| Crystal | Space group | Method | Result |
|---|---|---|---|
| K4Na2AsSb | P-6m2 | hybrid DFT (HSE06) | conventional cell volume 282.0 Å³; number of formula units Z 1; volume per atom 35.25 Å³ |
| Sr2MgSn3 | Cm | r²SCAN+SOC | conventional cell volume 367.1 Å³; number of formula units Z 2; volume per atom 30.59 Å³ |
| cubic Al2HgS4 | Fd-3m, no. 227 | r²SCAN+rVV10 | conventional cell volume 1088 Å³; number of formula units Z 8; volume per atom 19.43 Å³ |
| tetragonal CuAuCaGe2 | I-4m2, no. 119 | DFT (r2SCAN) | conventional cell volume 188.6 Å³; number of atoms in the cell 10; volume per atom 18.86 Å³ |